Calculated properties

BaThF6 (P-1) was studied in DFT (r2SCAN), where its Ba 5p PDOS per atom integrated over occupied states equals 5.9, its occupied Ba 5p band centre relative to the VBM equals -8.25 eV, its Th 6d PDOS per atom integrated over occupied states equals 1.1, its occupied Th 6d band centre relative to the VBM equals -2.26 eV, its Th 5f PDOS per atom integrated over occupied states equals 0.5 and its occupied Th 5f band centre relative to the VBM equals -1.36 eV.

Within DFT (r2SCAN), ScSnO2 (R-3m, rhombohedral) is found to have a Sc 3d PDOS per atom integrated over occupied states of 1.2, a centre of gravity of the occupied Sc 3d states with respect to the Fermi energy of -4.73 eV, a Sn 5s PDOS per atom integrated over occupied states of 1.5, a centre of gravity of the occupied Sn 5s states with respect to the Fermi energy of -6.40 eV, a Sn 5p PDOS per atom integrated over occupied states of 1.8 and a centre of gravity of the occupied Sn 5p states with respect to the Fermi energy of -4.17 eV.

Rb2NaAuF6 (I4/m, tetragonal) was studied in DFT (r2SCAN), where its Rb 4p PDOS per atom integrated over occupied states equals 6.0, its occupied Rb 4p band centre relative to the VBM equals -8.03 eV, its Au 5d PDOS per atom integrated over occupied states equals 8.6, its occupied Au 5d band centre relative to the VBM equals -3.56 eV, its F 2p PDOS per atom integrated over occupied states equals 5.7 and its occupied F 2p band centre relative to the VBM equals -2.66 eV.

Within r2SCAN+rVV10, C22H24N4O4Zn (P-1, triclinic) is found to have a C 2p PDOS per atom integrated over occupied states of 2.7, an occupied C 2p band centre relative to the VBM of -5.34 eV, an O 2p PDOS per atom integrated over occupied states of 4.7 and an occupied O 2p band centre relative to the VBM of -3.65 eV.

Gd2Pt3InGa4 (Cmc2_1, orthorhombic) was studied in DFT (r2SCAN), where its Gd 5d PDOS per atom integrated over occupied states equals 2.2, its centre of gravity of the occupied Gd 5d states with respect to the Fermi energy equals -2.92 eV, its Gd 4f PDOS per atom integrated over occupied states equals 7.1, its centre of gravity of the occupied Gd 4f states with respect to the Fermi energy equals -5.33 eV, its Pt 5d PDOS per atom integrated over occupied states equals 8.9 and its centre of gravity of the occupied Pt 5d states with respect to the Fermi energy equals -3.71 eV.

YNiAl4Ge2 (R-3m, rhombohedral) was studied in DFT (r2SCAN), where its Y 4d PDOS per atom integrated over occupied states equals 2.0, its centre of gravity of the occupied Y 4d states with respect to the Fermi energy equals -2.75 eV, its Ni 3d PDOS per atom integrated over occupied states equals 8.9, its centre of gravity of the occupied Ni 3d states with respect to the Fermi energy equals -2.48 eV, its Al 3p PDOS per atom integrated over occupied states equals 2.0 and its centre of gravity of the occupied Al 3p states with respect to the Fermi energy equals -3.90 eV.

Within DFT (r2SCAN), V6PdGe (Pm-3) is found to have a Ge 4p PDOS per atom integrated over occupied states of 3.3 and a centre of gravity of the occupied Ge 4p states with respect to the Fermi energy of -3.88 eV.

Fr3NbF8 (I-42m, tetragonal) was studied in DFT (r2SCAN), where its Nb 4d PDOS per atom integrated over occupied states equals 2.1, its occupied Nb 4d band centre relative to the VBM equals -3.60 eV, its F 2p PDOS per atom integrated over occupied states equals 5.6 and its occupied F 2p band centre relative to the VBM equals -1.79 eV.

Within r2SCAN+rVV10, MgSn4Te5 (R-3m) is found to have a Sn 5s PDOS per atom integrated over occupied states of 1.9, a centre of gravity of the occupied Sn 5s states with respect to the Fermi energy of -6.80 eV, a Sn 5p PDOS per atom integrated over occupied states of 1.9, a Te 5s PDOS per atom integrated over occupied states of 1.8, a centre of gravity of the occupied Te 5s states with respect to the Fermi energy of -11.97 eV and a Te 5p PDOS per atom integrated over occupied states of 4.5.

La3Ag5Zn6 (Immm, orthorhombic) was studied in DFT (r2SCAN), where its Zn 3d PDOS per atom integrated over occupied states equals 10 and its centre of gravity of the occupied Zn 3d states with respect to the Fermi energy equals -7.46 eV.

YRu2Ge2B (P4/mmm) was studied in DFT (r2SCAN), where its Y 4d PDOS per atom integrated over occupied states equals 2.1, its centre of gravity of the occupied Y 4d states with respect to the Fermi energy equals -3.22 eV, its Ru 4d PDOS per atom integrated over occupied states equals 7.4, its centre of gravity of the occupied Ru 4d states with respect to the Fermi energy equals -3.42 eV, its Ge 4s PDOS per atom integrated over occupied states equals 1.3 and its centre of gravity of the occupied Ge 4s states with respect to the Fermi energy equals -9.98 eV.

Within DFT (r2SCAN), RbTaTeO6 (P-31c, trigonal) is found to have a Rb 4p PDOS per atom integrated over occupied states of 6.0, an occupied Rb 4p band centre relative to the VBM of -7.47 eV, a Ta 5d PDOS per atom integrated over occupied states of 2.3, an occupied Ta 5d band centre relative to the VBM of -3.16 eV, a Te 5s PDOS per atom integrated over occupied states of 0.7 and an occupied Te 5s band centre relative to the VBM of -8.76 eV.